DFT results

formula  symmetry  functional  result
PbNpBO6  C2  r²SCAN  VB1–VB2 splitting 0.60 eV
Hf2N  P42/mnm, #136  r²SCAN  average interband ε₂ between 800 and 2500 nm 20